First-principles data

TaNbSn (I4mm) / r2SCAN+SOC / volume of the conventional unit cell (Z = 2) 114.2 Å³ / volume per atom 19.04 Å³
intermetallic Au4CoGa (Cmmm, #65) / GGA-PBEsol / volume of the conventional unit cell 186.4 Å³ / number of atoms in the cell 12 / volume per atom 15.53 Å³
copper chromium selenide Cu2CrSe4 (P-42m, #111) / r2SCAN+rVV10 / volume of the conventional unit cell 156.2 Å³ / number of atoms in the cell 7
Pd2Cu5Au5 (C2/m) / r2SCAN meta-GGA / volume of the conventional unit cell (24 atoms) 352.3 Å³
Al5 As1 Bi2 Se3 (Pmm2, #25) / HSE12s+SOC / volume of the conventional unit cell 309.1 Å³ / number of atoms in the cell 11
strontium copper oxide SrCuO2 (Cmcm, #63) / GGA-PBEsol / volume of the conventional unit cell 225.5 Å³ / number of formula units Z 4 / volume per atom 14.09 Å³
Pb8SeS3Te4 (R-3m) / MACE-MPA-0 (machine-learned potential) / volume of the conventional unit cell (hexagonal axes, 48 atoms) 1520 Å³
Co4Ga3Ge (R-3m) / r2SCAN meta-GGA / volume of the conventional unit cell (hexagonal axes, Z = 3) 280.1 Å³